{"compound": "MoPt5", "system": "thin film exposing the (010) face, roughly 12 Å in thickness, outermost Pt sites occupied by Au", "method": "DFT (LDA)", "density of states within about 0.2 eV of the Fermi level [states/eV per atom]": 0.716}
{"compound": "Ag2MgGeTe4", "space_group": "I-42m", "system": "negative charge carriers (e⁻)", "method": "HSE06 + SOC", "highest power factor over relaxation time (300 K) [×10¹⁰ W/(m K² s)]": 4.8, "highest power factor over relaxation time (600 K) [×10¹⁰ W/(m K² s)]": 14, "highest power factor over relaxation time (900 K) [×10¹⁰ W/(m K² s)]": 25}